Simulation summary

We ran DFT-r2SCAN on CaScAu2Ge2 [P-3m1] and found that its formation energy is -0.74 eV per atom.
We ran DFT-HSE06 on P on C's site next to vanadium (V, which isn't a vacancy) on Si's site in 4H-SiC [P63mc] and found that its binding energy (positive if they attract) (P_C(+1) + V_Si(+1) → P_C–V_Si(+2)) is 0.28 eV, its binding energy (positive if they attract) (P_C(+1) + V_Si(0) → P_C–V_Si(+1)) is 0.70 eV and its binding energy (positive if they attract) (P_C(+1) + V_Si(-1) → P_C–V_Si(0)) is 1.15 eV.